We ran r2SCAN meta-GGA on Mg2CdZn2S5 (I-4m2) and found that its total spin moment is 0.00 μB per formula unit.
We ran r2SCAN+rVV10 on orthorhombic Cs2Cd2Te3 (P212121) and found that its net moment is 0.00 μB/formula unit.
When ZrNbAg (P4/nmm) is calculated with r2SCAN meta-GGA, the total magnetic moment is 0.00 μB per formula unit.
We ran r2SCAN meta-GGA on rhombohedral Ca2NiIr3 (R-3m) and found that its net moment per formula unit is 0.59 μB.
When CaZnSi (F-43m) is calculated with HSE06 hybrid DFT, the total spin moment is 0.00 μB per formula unit.
We ran HLE17 on orthorhombic Mn3B4 (Immm) and found that its total spin moment is 7.30 μB per formula unit.
When cubic YIn7P8 (F-43m) is calculated with r2SCAN meta-GGA, the total magnetic moment is 0.00 μB per formula unit.
We ran HSE06 hybrid DFT on orthorhombic MnB4 (Immm) (remark: other calculations of this phase find no net moment) and found that its magnetic moment is 0.74 μB/formula unit.
We ran r2SCAN+rVV10 on trigonal NaIrS2 (P-3m1) and found that its net moment per formula unit is 0.00 μB.
We ran r2SCAN meta-GGA on hexagonal MgHfB4 (P6/mmm) and found that its magnetic moment is 0.00 μB per formula unit.
We ran r2SCAN meta-GGA on tetragonal LaOs2Ge2 (I4/mmm) and found that its total magnetic moment is 0.00 μB/formula unit.
We ran r2SCAN meta-GGA on orthorhombic ZrRhSi (Pnma) and found that its magnetic moment is 0.00 μB per formula unit.
We ran r2SCAN meta-GGA on monoclinic Y4Ga2O9 (P21/c) and found that its net magnetic moment is 0.00 μB/formula unit.
We ran DFT (PBE) on TiNbO4 (P-4m2) (remark: another spin order may be lower) and found that its magnetic moment is 0.94 μB/formula unit.
When Tl4Ca3F12 (R-3m) is calculated with r2SCAN meta-GGA, the magnetic moment is 0.00 μB/formula unit.
We ran r2SCAN meta-GGA on cubic Sc2Ti2O7 (Fd-3m) and found that its total spin moment per formula unit is 0.00 μB.